crystal & space group & method & average linear thermal expansion coefficient at 300 K (HSE06) [10⁻⁶/K] & HSE06 Grüneisen parameter γ at 300 K & (∂P/∂T)_V at 300 K (HSE06) [MPa/K] & HSE06 bulk modulus (Reuss average) at 300 K [GPa] & constant-pressure heat capacity C_p at 300 K (HSE06) [J/(mol K)] & vibrationally corrected HSE06 volume V at T = 300 K [A^3/atom] \\
\hline
MgCu6Zn5 & P-3m1, #164 & first-order quasi-harmonic phonons in HSE06 (with r2SCAN's k-mesh correction) & 22.1 & 2.18 & 6.46 & 90.8 & 300 & 13.67 \\